Simulation summary

(Al2O3)0.342(CaO)0.658 glass by r2SCAN+rVV10 (remark: a learned potential made the glass) -> harmonic specific heat at 500 K 0.915 kJ/(kg K), harmonic specific heat at 600 K 0.952 kJ/(kg K)
amorphous C63Si32H5 at 2.462 g/cm³ by r2SCAN+rVV10 (remark: a learned potential made the glass) -> harmonic specific heat at 100 K 0.184 kJ/(kg K), harmonic specific heat at 150 K 0.352 kJ/(kg K), harmonic specific heat at 200 K 0.513 kJ/(kg K), harmonic specific heat at 250 K 0.656 kJ/(kg K), harmonic specific heat at room temperature 0.778 kJ/(kg K), harmonic specific heat at 400 K 0.966 kJ/(kg K)
amorphous Si75C25 at 2.384 g/cm³ by r2SCAN+rVV10 (remark: a learned potential made the glass) -> harmonic specific heat at 500 K 0.905 kJ/(kg K), harmonic specific heat at 600 K 0.941 kJ/(kg K)
Ga20Ge44Se36 glass (at.%) by r2SCAN+rVV10 (remark: a learned potential made the glass) -> harmonic specific heat at 100 K 0.222 kJ/(kg K), harmonic specific heat at 150 K 0.272 kJ/(kg K), harmonic specific heat at 200 K 0.297 kJ/(kg K), harmonic specific heat at 250 K 0.309 kJ/(kg K), harmonic specific heat at room temperature 0.317 kJ/(kg K), harmonic specific heat at 400 K 0.325 kJ/(kg K)
(SnO2)0.682(Ga2O3)0.176(WO3)0.141 glass by r2SCAN+rVV10 (remark: a learned potential made the glass) -> harmonic specific heat at 100 K 0.159 kJ/(kg K), harmonic specific heat at 150 K 0.239 kJ/(kg K), harmonic specific heat at 200 K 0.301 kJ/(kg K), harmonic specific heat at 250 K 0.348 kJ/(kg K), harmonic specific heat at room temperature 0.383 kJ/(kg K), harmonic specific heat at 400 K 0.430 kJ/(kg K)
C90Si10 glass (ρ = 2.062 g/cm³) by r2SCAN+rVV10 (remark: a learned potential made the glass) -> harmonic specific heat at 100 K 0.166 kJ/(kg K), harmonic specific heat at 150 K 0.320 kJ/(kg K), harmonic specific heat at 200 K 0.480 kJ/(kg K), harmonic specific heat at 250 K 0.632 kJ/(kg K), harmonic specific heat at room temperature 0.772 kJ/(kg K), harmonic specific heat at 400 K 1.01 kJ/(kg K)
amorphous Fe79B13P8 by DFT (r2SCAN) (remark: a learned potential made the glass) -> harmonic specific heat at 100 K 0.240 kJ/(kg K), harmonic specific heat at 150 K 0.338 kJ/(kg K), harmonic specific heat at 200 K 0.396 kJ/(kg K), harmonic specific heat at 250 K 0.431 kJ/(kg K), harmonic specific heat at room temperature 0.453 kJ/(kg K), harmonic specific heat at 400 K 0.478 kJ/(kg K)
Si0.81Al0.19O0.8N0.74 glass by r2SCAN+rVV10 (remark: a learned potential made the glass) -> harmonic specific heat at 100 K 0.197 kJ/(kg K), harmonic specific heat at 150 K 0.354 kJ/(kg K), harmonic specific heat at 200 K 0.494 kJ/(kg K), harmonic specific heat at 250 K 0.615 kJ/(kg K), harmonic specific heat at room temperature 0.717 kJ/(kg K), harmonic specific heat at 400 K 0.869 kJ/(kg K)
amorphous Mo52W33B15 by DFT (r2SCAN) (remark: a learned potential made the glass) -> harmonic specific heat at 100 K 0.127 kJ/(kg K), harmonic specific heat at 150 K 0.161 kJ/(kg K), harmonic specific heat at 200 K 0.180 kJ/(kg K), harmonic specific heat at 250 K 0.191 kJ/(kg K), harmonic specific heat at room temperature 0.199 kJ/(kg K), harmonic specific heat at 400 K 0.207 kJ/(kg K)
amorphous Al54Ba25Si16Sr5 oxynitride with 12% N by r2SCAN+rVV10 (remark: a learned potential made the glass) -> harmonic specific heat at 100 K 0.211 kJ/(kg K), harmonic specific heat at 150 K 0.310 kJ/(kg K), harmonic specific heat at 200 K 0.391 kJ/(kg K), harmonic specific heat at 250 K 0.457 kJ/(kg K), harmonic specific heat at room temperature 0.510 kJ/(kg K), harmonic specific heat at 400 K 0.583 kJ/(kg K)
In2O3–MgO glass (65.3 mol% In2O3, 34.7 mol% MgO) by r2SCAN+rVV10 (remark: a learned potential made the glass) -> harmonic specific heat at 500 K 0.461 kJ/(kg K), harmonic specific heat at 600 K 0.474 kJ/(kg K)
C80Si20 glass (ρ = 3.013 g/cm³) by r2SCAN+rVV10 (remark: a learned potential made the glass) -> harmonic specific heat at 100 K 0.120 kJ/(kg K), harmonic specific heat at 150 K 0.264 kJ/(kg K), harmonic specific heat at 200 K 0.421 kJ/(kg K), harmonic specific heat at 250 K 0.573 kJ/(kg K), harmonic specific heat at room temperature 0.713 kJ/(kg K), harmonic specific heat at 400 K 0.944 kJ/(kg K)